DFT results

When Cu3ZnGe in P-1 is calculated with r2SCAN meta-GGA, the quadrupole coupling size (Ge) is 27.2 MHz and the highest NQR line (Ge) is 4.32 MHz.
We ran r2SCAN meta-GGA on Ca2MgCu4Si3 in P-4m2 and found that its quadrupole coupling size (Mg) is 4.51 MHz and its highest NQR line (Mg) is 1.35 MHz.
We ran r2SCAN meta-GGA on Th2Zn2In in Cmmm and found that its quadrupole coupling size (Zn) is 6.99 MHz, its highest NQR line (Zn) is 1.89 MHz, its field gradient Vzz (In) is 9.84 ×10²¹ V/m², its field gradient's asymmetry (In) is 0.86, its quadrupole coupling size (In) is 184 MHz and its highest NQR line (In) is 28.7 MHz.
We ran r2SCAN meta-GGA on MnCo2PtN in P4/mmm and found that its quadrupole coupling size (Co) is 17.7 MHz, its highest NQR line (Co) is 3.61 MHz and its field gradient Vzz (N) is 0.00 ×10²¹ V/m².
We ran r2SCAN meta-GGA on Mg2CoRuAs2 in Ibam and found that its quadrupole coupling size (Co) is 18.9 MHz, its highest NQR line (Co) is 3.99 MHz, its field gradient Vzz (Ru) is -2.61 ×10²¹ V/m², its field gradient's asymmetry (Ru) is 0.53, its quadrupole coupling size (Ru) is 29.0 MHz and its highest NQR line (Ru) is 8.28 MHz.
When InCr2VO6 in R3 is calculated with r2SCAN+U, the quadrupole coupling size (V) is 11.0 MHz and the highest NQR line (V) is 2.36 MHz.
When MgCu3Zn3 in P63/m is calculated with r2SCAN meta-GGA, the quadrupole coupling size (Cu) is 8.21 MHz, the highest NQR line (Cu) is 4.27 MHz, the field gradient Vzz (Zn) is 0.69 ×10²¹ V/m², the field gradient's asymmetry (Zn) is 0.87, the quadrupole coupling size (Zn) is 2.02 MHz and the highest NQR line (Zn) is 0.547 MHz.
When CuPdSbSe3 in P2_12_12_1 is calculated with r2SCAN meta-GGA, the quadrupole coupling size (Sb) is 264 MHz and the highest NQR line (Sb) is 77.2 MHz.